PdCo$_{2}$Ti$_{8}$Sb$_{4}$ in I$\bar{4}$2m by r2SCAN meta-GGA -> D(E$_{F}$) with spin-orbit interaction 0.53 per eV per atom